Simulation summary

| Compound | Space group | Method | Remark | Result |
|---|---|---|---|---|
| TlBaLaSc2Se2S4 | Cc | r2SCAN | - | energy above the convex hull of competing phases 56 meV per atom; cohesive energy 5.02 eV per atom |
| Bi2MnFeO6 | P1 | r2SCAN | with spin-orbit coupling | energy above the convex hull of competing phases 47 meV per atom |
| tantalum niobium carbide Ta2Nb2C3 | R-3m | r2SCAN | with spin-orbit coupling | energy above the convex hull of competing phases 31 meV per atom |
| tantalum niobium carbide TaNb2C2 | R-3m | r2SCAN | with spin-orbit coupling | energy above the convex hull of competing phases 37 meV per atom |